Simulation summary

crystal & space group & functional & electrons per atom (filled shells, Y 4d) & band centre from the Fermi level (filled shells, Y 4d) [eV] & electrons per atom (filled shells, Ni 3d) & band centre from the Fermi level (filled shells, Ni 3d) [eV] & electrons per atom (filled shells, In 5s) & band centre from the Fermi level (filled shells, In 5s) [eV] \\
\hline
Y2NiIn8 & P4/mmm & r2SCAN & 2.4 & -2.38 & 8.9 & -2.03 & 1.1 & -5.79 \\